DFT results

Sn$_3$InNi$_4$La$_2$ (P-4m2, no. 115)
functional: DFT (r2SCAN)
nearest-neighbour Ni–Sn distance: 2.51 Å
nearest-neighbour Ni–In distance: 2.60 Å
nearest-neighbour La–Ni distance: 3.31 Å

CsK4Cu3F12 (Im-3)
functional: DFT (r2SCAN)
net spin moment: 0.1 μ_B/atom

Mg$_{15}$Si (P-6m2, no. 187)
functional: DFT (r2SCAN)
shear modulus μ: 18.2 GPa
modulus of elasticity: 47.9 GPa
Poisson's ratio: 0.31
density ρ: 1.87 g/cm³
modulus of hydrostatic compression: 42.2 GPa
universal anisotropy: 0.22

Sc$_4$As$_3$ (I-43d, no. 220)
functional: DFT (r2SCAN)
As quadrupolar coupling magnitude: 48.2 MHz
frequency of the uppermost As NQR line: 24.1 MHz

Ni2Pt9Ag (P4/mmm)
functional: DFT (r2SCAN)
density of states at the Fermi energy including spin-orbit interaction: 1.20 per eV per atom

YP5O14 (C2/c), S on O's site, site 8f at 0.08 0.07 0.09
functional: hybrid DFT (HSE06)
ε(2+/+) − E$_v$: 1.42 eV
E$_c$ − ε(2+/+): 6.07 eV
ε(+/0) − E$_v$: 1.66 eV
E$_c$ − ε(+/0): 5.84 eV

Mg$_2$Cs$_3$Cl$_7$ (I4/mmm, no. 139)
functional: DFT (r2SCAN)
r²SCAN energy gap without spin-orbit interaction: 5.49 eV

Hg$_4$CoY$_5$ (P4/mmm, no. 123)
functional: PET-OMat-S (machine-learned potential)
Hill-averaged shear modulus G$_H$: 26.99 GPa
E$_{Hill}$: 71.44 GPa
single-crystal elastic constant C11: 105.7 GPa
single-crystal elastic constant C12: 49.60 GPa
single-crystal elastic constant C13: 51.78 GPa
single-crystal elastic constant C33: 90.46 GPa

WAlAcO$_6$ (P-31c, no. 163)
functional: DFT (r2SCAN)
n(Al 3p) per atom summed over filled states: 0.6
occupied Al 3p band center relative to the valence band maximum: -3.66 eV
n(Ac 6d) per atom summed over filled states: 0.9
occupied Ac 6d band center relative to the valence band maximum: -2.74 eV
n(Ac 5f) per atom summed over filled states: 0.4
occupied Ac 5f band center relative to the valence band maximum: -2.06 eV

In$_4$RhY$_5$ (P4/mmm, no. 123)
functional: DFT (r2SCAN)
n(In 5p) per atom summed over filled states: 2.2
E$_F$-referenced center of mass of the occupied In 5p partial DOS: -2.19 eV

TiCrNiS$_4$ (Cm, no. 8)
functional: DFT (r2SCAN)
B$_0$: 80 GPa

amorphous Si63Mg24B13 oxide
functional: r²SCAN+rVV10
remark: a learned potential made the glass
electronic contribution to the dielectric constant: 2.28
static relative permittivity: 4.89

orthorhombic-I HfO$_2$(010), 10.0 Å film
functional: N12
surface electron affinity: 3.1 eV
experiment: HfO2 (phase not stated): surface electron affinity 2.7 eV

Ta$_2$Zn$_3$O$_8$ (C2/c, no. 15), electrons as charge carriers
functional: HSE06 with spin–orbit coupling
maximum power factor divided by relaxation time at 300 K with a Seebeck coefficient magnitude of at least 100 μV/K: 3.9 ×10¹⁰ W/(m K² s)

Ga$_3$Pd (Cmcm, no. 63)
functional: PET-OMat-S (machine-learned potential)
B$_0$: 52 GPa

K2MoOCl5 (Pnma)
functional: r²SCAN+U+rVV10
energy above hull (E$_{hull}$): 0.0 meV/atom
density ρ: 2.79 g/cm³

Ce2UPu3P6 (C2/m)
functional: DFT (r2SCAN)
theoretical E$_{gap}$ with SO coupling: 0.00 eV

CaPd7 (Fm-3m)
functional: DFT (r2SCAN)
small-sphere absorption in water over the 400–700 nm range: 21 μm²/μm³
small-sphere absorption in water over the 700–1350 nm range: 4.1 μm²/μm³

GaCdAgF$_6$ (P-31c, no. 163)
functional: DFT (r2SCAN)
electron band mass: 0.50 m₀

PtRuP (Pnma, no. 62)
functional: DFT (r2SCAN)
Ru 4d projected DOS at the Fermi level (states/eV per Ru atom): 0.53
Pt 5d projected DOS at the Fermi level (states/eV per Pt atom): 0.18
P 3p projected DOS at the Fermi level (states/eV per P atom): 0.080

NiSr$_8$Ba$_6$(0001) (R-3, no. 148), 13.9 Å film
functional: hybrid DFT (HSE06)
near-Fermi-level density of states (DOS, window half-width ≈ 0.2 eV): 0.971 states/eV per atom

IrRhSrP$_2$ (I-4m2, no. 119)
functional: DFT (r2SCAN)
interband part of Im ε(ω) at a photon energy of 3 eV: 9.2
interband part of Im ε(ω) at a photon energy of 5 eV: 7.2

C26H31NO3 (P1)
functional: r²SCAN+rVV10
E$_{form}$: -0.2 eV per atom

In$_2$ZnSeS$_3$ (P1, no. 1)
functional: DFT (r2SCAN)
atomic volume: 25 Å³/atom